Computed values

At the MACE-MPA-0 (machine-learned potential) level, RbInHf2O6 (P4/mmm) shows a unit-cell volume of 153.7 Å³ and a number of formula units Z of 1.
According to DFT-r2SCAN, ScYTe2Se2 (P2_1/c) has a unit cell volume (Z = 4) of 670.1 Å³.
At the r2SCAN+U level, V2CuNa2O8 (P2_1) shows a cell volume (Z = 2) of 375.7 Å³ and a volume per atom of 14.45 Å³.
At the DFT-r2SCAN level, Ti2HfGeO8 (Cmmm) shows a unit cell volume of 255.7 Å³, a number of formula units Z of 2 and a volume per atom of 10.66 Å³.